{"compound": "a-SiO (atomic ratio Si:O = 33.3:66.7)", "system": "Au in an interstitial position, avg. over sites", "method": "HSE", "remark": "this method failed its lab check; a learned potential made the glass; HSE06 spreads holes too much in silica", "effective Hubbard correlation energy U of the defect in the +1 charge state [eV]": 3.84, "effective Hubbard correlation energy U of the defect in the 0 charge state [eV]": 1.29}
{"compound": "a-ZrAlO (atomic ratio Zr:Al:O = 18.2:18.2:63.6)", "system": "electrons trapped by the film itself, avg. over sites", "method": "HSE", "remark": "this method failed its lab check; a learned potential made the glass", "effective Hubbard correlation energy U of the defect in the -1 charge state [eV]": 0.20}
{"compound": "amorphous AlN", "system": "Mo on Al's site, mean over sites", "method": "HSE", "remark": "this method failed its lab check in oxides; a learned potential made the glass", "effective Hubbard correlation energy U of the defect in the +2 charge state [eV]": 0.85, "effective Hubbard correlation energy U of the defect in the +1 charge state [eV]": 1.04, "effective Hubbard correlation energy U of the defect in the 0 charge state [eV]": 0.64}
{"compound": "a-SiNO (atomic ratio Si:N:O = 36.4:18.2:45.5)", "system": "Cl dopant on an O site, avg. over sites", "method": "HSE", "remark": "this method failed its lab check in oxides; a learned potential made the glass; HSE06 spreads holes too much in silica; only 1 of 6 sites gave a value", "effective Hubbard correlation energy U of the defect in the 0 charge state [eV]": 0.05}